We ran r2SCAN+SOC on Y3ZnIn2 (P4/mmm) and found that its calculated band gap is 0.0 eV.